Computed values

[DFT (r2SCAN)] Y₂Ir₃Ge₅ in #72: unit cell volume (Z = 4) = 717.6 Å³, volume per atom = 17.94 Å³
[PET-OMAD-S (machine-learned potential)] Ga₃AlPSb₃ in #25: unit cell volume = 210.3 Å³, number of formula units Z = 1
[DFT (LDA)] KGaGeBrCl₅ in #1 (remark: doubtful: it relaxed to a cell whose proportions differ from the given one's by over 8%): unit cell volume (Z = 1) = 228.3 Å³, volume per atom = 25.36 Å³
[DFT (LDA)] wurtzite ZnO in P63mc: unit cell volume (Z = 2) = 44.90 Å³
[hybrid DFT (HSE06)] SrB2PtO6 in R-3: unit cell volume (hexagonal axes, Z = 3) = 345.1 Å³, volume per atom = 11.50 Å³
[DFT (r2SCAN)] MgZnO2 in P4/mmm: unit cell volume = 38.04 Å³, number of formula units Z = 1, volume per atom = 9.510 Å³
[rVV10] Sn₂PtS₃Se₃ in #8: unit cell volume = 426.4 Å³, number of formula units Z = 2
[SG4] Cs2AuBi in Cmcm: unit cell volume = 678.8 Å³, number of atoms in the cell = 16, volume per atom = 42.43 Å³
[DFT (r2SCAN)] B1-molybdenum mononitride: unit cell volume = 81.14 Å³, number of formula units Z = 4, volume per atom = 10.14 Å³
[EAM (force field)] PtNi₄Al₅ in #83 (remark: doubtful: it relaxed to a cell whose proportions differ from the given one's by over 8%): unit cell volume (10 atoms) = 137.2 Å³, volume per atom = 13.72 Å³
[SOGGA] AgSbSe in #62: unit cell volume = 336.2 Å³, number of atoms in the cell = 12, volume per atom = 28.02 Å³
[HSE06+D3] CuAuInGaSe4 in I-4: unit cell volume = 378.1 Å³, number of atoms in the cell = 16, volume per atom = 23.63 Å³